Formula; Space group; System; Theory; Result
Sr₂Pd₆Ge; C2/m, #12; -; r2SCAN meta-GGA; "Ge quadrupolar coupling constant C_Q (absolute value) 40.5 MHz; frequency of the uppermost Ge NQR line 6.72 MHz"
Cs2TlIF2; P4/mmm; -; r2SCAN+rVV10 shifted to the HSE06 gap; "long-wavelength index of refraction 1.83; electronic contribution to the dielectric constant 3.35; n at 589 nm 1.90; long-wavelength birefringence 0.122; birefringence at a wavelength of 589 nm 0.184; reciprocal dispersive power 14"
MgPdZn6; C2/m; -; r2SCAN meta-GGA; mean atomic volume 15 Å3/atom
BiSb₃Se₆; P2₁/m, #11; nitrogen substituting for selenium (N_Se), site 2e at 0.61 0.25 0.44; HSE06 hybrid DFT; "ε(0/-1) − E_v 0.00 eV; E_c − ε(0/-1) 0.83 eV"
Cs2Rb3Br5; C2/m; Br vacancy, site 2d at 0 0.5 0.5; r2SCAN+rVV10 with HSE06 band edges; "zero-phonon energy for hole capture at a centre of charge 0 4.62 eV; relaxation energy for hole capture in charge state 0 1.05 eV; peak photon energy emitted if hole capture by the 0 charge state is radiative 3.57 eV; emission linewidth at 300 K for hole capture by the 0 charge state 0.55 eV"
La₂BiInO₇; Imma, #74; -; r2SCAN meta-GGA; "C44 74.1 GPa; C55 74.4 GPa; C66 68.6 GPa"
BaAg2Hg2O4; P4/nbm; -; r2SCAN meta-GGA; low-frequency dielectric constant 10
ScAgIn₂; Fm3̄m, #225; -; SevenNet-l3i5 (machine-learned potential); "c11 68.12 GPa; c12 74.49 GPa; c44 1.12 GPa"
CaLa₃Rh₈; R3m, #160; -; r2SCAN meta-GGA; "Drude plasma energy ħΩ_p 3.67 eV; rms Fermi velocity ⟨v_F²⟩^(1/2) 4.11 ×10⁵ m/s; resistivity–mean free path product (ρλ) 15.9 ×10⁻¹⁶ Ω m²; min. plasma freq. 3.40 eV; maximum Drude plasma frequency 3.80 eV; ρ × λ (best axis) 15.0 ×10⁻¹⁶ Ω m²"
Na2YScO4; P2/m; -; r2SCAN + SOC; "VB spin splitting 0.00 meV; VB spin-splitting coefficient α 0.00 eV Å; conduction-band spin splitting 0.00 meV; spin-splitting coefficient α_CB 0.00 eV Å"
SrCuSn₆; P4/mmm, #123; -; r2SCAN meta-GGA; "Cu quadrupolar coupling constant C_Q (absolute value) 1.11 MHz; frequency of the uppermost Cu NQR line 0.554 MHz"
CoNi₂; I4/mmm, #139; -0.5% biaxial strain in the (001) plane; r2SCAN meta-GGA; mean atomic volume 11 Å3/atom